Simulation summary

crystal & symmetry & method & result \\
\hline
orthorhombic MgRh$_{2}$O$_{4}$ & Pnma & r²SCAN & volume of the conventional unit cell 281.7 Å³; number of atoms in the cell 28 \\
BeCN2 & Pnma & r²SCAN & volume of the conventional unit cell (Z = 4) 123.5 Å³ \\
Tl2MgO4 & P4122 & r²SCAN & volume of the conventional unit cell 382.2 Å³; number of formula units Z 4; volume per atom 13.65 Å³ \\
cubic molybdenum dinitride & Fd$\bar{3}$m & r²SCAN & volume of the conventional unit cell (24 atoms) 609.4 Å³ \\